DFT results

Within r2SCAN+U, TmCoO3 (space group Pnma) is found to have a max. phonon frequency of 702 1/cm, a highest longitudinal-optic mode frequency at the Brillouin zone centre of 702 1/cm, a first moment of the normalized phonon density of states of 385 1/cm, a Debye characteristic temperature from the first moment of the phonon spectrum of 738 K, a maximum phonon gap of 36 1/cm and an E<sub>ZPE</sub> of 71.5 meV/atom.
Y<sub>2</sub>Rh<sub>3</sub>IrGe<sub>4</sub> (space group P-4m2) was studied in r²SCAN, where its n(Ge 4s) per atom summed over filled states equals 1.3, its occupied Ge 4s band centre relative to E<sub>F</sub> equals -9.88 eV, its n(Ge 4p) per atom summed over filled states equals 2.9 and its occupied Ge 4p band centre relative to E<sub>F</sub> equals -4.18 eV.
Within r²SCAN, PtPdCuGa (space group P4mm) is found to have an elastic-constant Debye temperature T<sub>D</sub> of 285.3 K.
Within r²SCAN, Mg<sub>8</sub>Pd<sub>2</sub>Si (space group C2/m) is found to have an elastic constant C<sub>11</sub> of 70.8 GPa, an elastic constant C<sub>12</sub> of 36.0 GPa, an elastic constant C<sub>13</sub> of 41.0 GPa, an elastic constant C<sub>22</sub> of 114 GPa, an elastic constant C<sub>23</sub> of 47.9 GPa and an elastic constant C<sub>33</sub> of 94.6 GPa.
InAlPAs (space group Pmm2) (at 3 GPa) was studied in GGA-PBEsol, where its average volume per atom equals 23.1 Å³/atom.
Within r²SCAN, Ir2Pd3 (space group R-3m) is found to have a CIELAB lightness L* of 90, a CIE 1976 a* coordinate of 0.00, a b* value of 3 and a chroma (C*<sub>ab</sub>) of 3.
YAu<sub>4</sub>Zn (space group C2/m) was studied in r²SCAN, where its average net Bader charge per Y atom equals 1.90 e, its average net Bader charge per Au atom equals -0.62 e and its average net Bader charge per Zn atom equals 0.56 e.
Within DD-RSH-CAM, a Si<sub>S</sub> center in SiS<sub>2</sub> (space group P2<sub>1</sub>/c) (site 4e at 0.23 0.61 0.51) (remark: further charges may be stable) is found to have a (4+/3+) charge transition level above the VBM of 0.64 eV, a (4+/3+) charge transition level below the CBM of 4.32 eV, a (3+/2+) charge transition level above the VBM of 0.64 eV, a (3+/2+) charge transition level below the CBM of 4.31 eV, a (2+/+) charge transition level above the VBM of 1.33 eV and a (2+/+) charge transition level below the CBM of 3.63 eV.
Within r²SCAN, TiCuP (space group Pnma) is found to have a ħω_p (intraband, unscreened) of 2.35 eV, a lowest bare plasma energy over all polarisations of 2.24 eV, an energy of the lowest plasmon mode of 19.65 eV, a percentage of solar radiation absorbed by an opaque slab of 47 %, a visible transmittance T<sub>vis</sub> at a film thickness of 10 nm of 31 % and a bandwidth of hyperbolic dispersion of 0.00 eV.
the NiSi<sub>2</sub>/AlSb(110) interface was studied in r2SCAN with HSE06 band edges (remark: this method failed a lab check: a barrier's change between two contacts on one III–V crystal; this method failed a lab check: a barrier's change between two nitrides or other such compounds on Si or Ge), where its n-SBH equals 0.91 eV and its p-SBH equals 0.66 eV.
amorphous Zr67Si33 oxide was studied in r2SCAN+rVV10 (remark: a learned potential made the glass), where its ρ equals 4.387 g/cc, its Young's modulus (Y) equals 104.531 GPa, its ⟨CN_cation⟩ equals 5.535, its average bond length equals 2.011 Å and its ΔE<sub>f</sub> equals -3.397 eV per atom.
Within r2SCAN+D4, MoTeSe (space group P-3m1) is found to have a magnetic moment per atom of 0.00 Bohr magnetons per atom.